Computed values

r2SCAN gives Ti4SnC2 (R-3m) a mean Bader atomic volume of titanium of 11.6 Å³, a mean Bader atomic volume of tin of 25.8 Å³ and a mean Bader atomic volume of carbon of 13.7 Å³.
r2SCAN predicts that Mg7In4Sn (P-3m1) has a mean Bader atomic volume of magnesium of 13.0 Å³, a mean Bader atomic volume of indium of 37.9 Å³ and a mean Bader atomic volume of tin of 37.8 Å³.